Simulation summary

AgTlCs2Br6 (Fm-3m, #225)
functional: r2SCAN+rVV10
D(EF) with spin-orbit interaction: 0.15 per eV per atom

Ni3Cs2S4 (P6_3/mmc, #194), F on the S site, 4f position, fractional coordinates 1/3, 2/3, 0.65, growth conditions that best promote this defect
functional: r2SCAN+rVV10 with HSE06 band edges
formation energy in the +1 charge state with the Fermi level at the valence band maximum: 0.92 eV
formation energy in the 0 charge state with the Fermi level at the valence band maximum: 1.75 eV
formation energy in the -1 charge state with the Fermi level at the valence band maximum: 3.72 eV

PtNiMn2N (P4/mmm, #123)
functional: r2SCAN meta-GGA
Im ε_inter at ħω = 3 eV: 15
Im ε_inter at ħω = 5 eV: 7.8

IrNi2Ba2 (R-3m, #166)
functional: r2SCAN+rVV10
reflectance at a wavelength of 450 nm: 50 %
reflectance at a wavelength of 550 nm: 46 %
reflectance at a wavelength of 633 nm: 46 %
reflectance at a wavelength of 650 nm: 47 %